trirubidium arsenide in #194 by r²SCAN+rVV10 -> enthalpy of formation -0.42 eV per atom
NaAuSe in #62 by r²SCAN+rVV10 -> enthalpy of formation -0.67 eV per atom
rock-salt titanium(III) nitride by GGA-PBE -> enthalpy of formation -1.81 eV per atom; vs lab value: formation enthalpy -337.86 kJ/mol, or -1.7508 eV/atom (298 K)
BaCa6Cu in #63 by GGA-PBE -> enthalpy of formation -0.01 eV per atom
CuHg4Te5 in Imm2, no spin by GGA-PBE -> enthalpy of formation -0.13 eV per atom
YNiSi in #187 by GGA-PBEsol -> enthalpy of formation -0.83 eV per atom
G-phase Zr6Co7Al16 by r²SCAN -> enthalpy of formation -0.57 eV per atom
τ-boride Ti3Ni20B6 by r²SCAN -> enthalpy of formation -0.43 eV per atom